According to r²SCAN, microcline (KAlSi₃O₈) has an elastic stiffness constant C44 of 39.2 GPa, an elastic stiffness constant C55 of 18.3 GPa, an elastic stiffness constant C66 of 20.6 GPa, an elastic stiffness constant C14 of -0.4 GPa, an elastic stiffness constant C15 of 8.5 GPa and an elastic stiffness constant C16 of -1.1 GPa.
At the r²SCAN level, Cl4 Na2 Pd1 (P4/ncc) shows an elastic stiffness constant C11 of 29.9 GPa, an elastic stiffness constant C12 of 16.5 GPa, an elastic stiffness constant C13 of 12.8 GPa, an elastic stiffness constant C33 of 30.1 GPa, an elastic stiffness constant C44 of 7.0 GPa and an elastic stiffness constant C66 of 16.3 GPa.